Calculated properties

We ran r2SCAN meta-GGA on orthorhombic MgTe2O5 (space group Pbcn) and found that its formation energy is -1.60 eV per atom.
When rhombohedral KLi2CeI6 (space group R3) is calculated with HSE06 hybrid DFT, the sizes of the largest moments within atomic spheres (Ce) is 1.01 μB.
When BaCuInSn2 (space group Imm2) is calculated with r2SCAN meta-GGA, the plasma frequency is 3.94 eV, the rms Fermi velocity is 7.30 ×10⁵ m/s, the resistivity times mean free path is 24.6 ×10⁻¹⁶ Ω m², the lowest plasma frequency is 3.15 eV, the highest plasma frequency is 4.72 eV and the resistivity times mean free path along best axis is 18.0 ×10⁻¹⁶ Ω m².
We ran r2SCAN meta-GGA on triclinic Mn2WSe4 (space group P1) (remark: without LO-TO splitting) and found that its highest zone-center phonon frequency is 294 cm⁻¹.
When the Zn_Ge defect in monoclinic ordered Hf0.5Ti0.5Ge0.25Si1.75 (space group C2) (1 in 4) is calculated with rev-vdW-DF2 (remark: doubtful: it includes the strain energy of another functional's geometry), the substitution energy is 0.69 eV.
When La2OS2 (space group P21/c) (at 600 K) is calculated with r2SCAN meta-GGA, the frequency below which heat is carried in 100 nm grains (50%) is 50 cm-1 and the frequency below which heat is carried in 100 nm grains (90%) is 134 cm-1.
When rhombohedral B5CN4 (space group R3m) is calculated with r2SCAN meta-GGA, the formation energy is -0.96 eV per atom.
When the neutral Ti_Rh defect in tetragonal Ti2CrRh (space group P4/mmm) (32-atom cell, from the pure elements) is calculated with PET-OMat-S (machine-learned potential), the formation energy is 2.01 eV.
When Ta7Ni6 (space group R-3m) is calculated with EAM (force field), the volume is 14.2 Å³ per atom.
When orthorhombic Rh5Ir (space group Cmmm) is calculated with r2SCAN meta-GGA (remark: metallic, and in good metals electrons carry most of the heat), the bulk over shear modulus is 1.71, the longitudinal sound speed is 6.11 km/s, the transverse sound speed is 3.50 km/s, the mean sound speed is 3.89 km/s, the Debye temperature is 483 K and the minimum lattice thermal conductivity is 1.3 W/(m K).
We ran r2SCAN meta-GGA on tetragonal BaIn (space group I4/mmm) and found that its wavelength (dip in reflectance) is 480 nm and its reflectance (dip in reflectance) is 41 %.
When the Sr_Bi defect in triclinic Sr2BiV3O11 (space group P-1) (in the growth that favours it most) is calculated with r²SCAN with HSE06 band edges, the formation energy with Fermi level in mid gap is 0.48 eV.
We ran DFT (PBEsol) on rhombohedral ordered Ba0.5Sr0.5F (space group R-3m) and found that its lowest optical phonon at the zone centre (negative if imaginary) is 72.59 cm⁻¹.
We ran r²SCAN+rVV10 on orthorhombic BaH2I (space group Fmmm) and found that its quadrupole coupling size (I) is 85.2 MHz and its highest NQR line (I) is 25.4 MHz.
We ran r²SCAN+rVV10 on monoclinic Fe7Al3 (space group C2/m) and found that its formation energy is -0.17 eV per atom.
We ran evGW@r²SCAN on the Na_Ag defect in trigonal AgAlS2 (space group P3m1) (25% Na) and found that its calculated widest gap near the Fermi level is 3.321 eV and its calculated gap between filled and empty levels is 3.321 eV. Experiment gives undoped AgAlS2 (chalcopyrite, I-42d) a band gap of 3.13 eV.